Formula	Space group	Theory	Result	experimental value
SrCr(AsO<sub>4</sub>)<sub>2</sub>	C2/m, No. 12	r²SCAN+U shifted to the HSE06 gap	refractive index at 589 nm (at 15° from c) 1.94; refractive index at 589 nm (at 16° from b) 1.96; refractive index at 589 nm (nearly perpendicular to the bc plane) 2.27	-
AgAsS<sub>2</sub>	P2<sub>1</sub>, No. 4	r²SCAN shifted to the HSE06 gap	refractive index at 589 nm (along b) 3.11; refractive index at 589 nm (at 27° from c) 3.19; refractive index at 589 nm (at 25° from a) 3.70	AgAsS2 (trechmannite, R-3): refractive index 2.6 (single crystal, at 589 nm, in the basal plane)
TlLuBeS<sub>3</sub>	Cmcm, No. 63	r²SCAN shifted to the HSE06 gap	refractive index at 589 nm (along a) 2.56; refractive index at 589 nm (along b) 2.52; refractive index at 589 nm (along c) 2.49	-
copper dibromide	C2/m, No. 12	r²SCAN+rVV10 shifted to the HSE06 gap	refractive index at 589 nm (at 29° from a) 2.00; refractive index at 589 nm (at 58° from c) 3.69; refractive index at 589 nm (along b) 4.70	-
Ba<sub>2</sub>NiF<sub>6</sub>	Cmce, No. 64	r²SCAN+U shifted to the HSE06 gap	refractive index at 589 nm (along a) 1.53; refractive index at 589 nm (along b) 1.52; refractive index at 589 nm (along c) 1.52	-
K<sub>2</sub>CeW<sub>3</sub>O<sub>12</sub>	R-3m, No. 166	r²SCAN shifted to the HSE06 gap	refractive index at 589 nm (across c) 2.18; refractive index at 589 nm (along c) 2.26	-
Rb2K3IrO6	C2/m	r²SCAN shifted to the HSE06 gap	refractive index at 589 nm (at 36° from c) 1.65; refractive index at 589 nm (at 32° from b) 2.21; refractive index at 589 nm (at 46° from a) 2.49	-
C<sub>12</sub>H<sub>7</sub>N<sub>2</sub>O<sub>7</sub>Pr	Cc, No. 9	r²SCAN+rVV10 shifted to the HSE06 gap	refractive index at 589 nm (at 12° from c) 1.64; refractive index at 589 nm (at 33° from a) 2.16; refractive index at 589 nm (along b) 2.29	-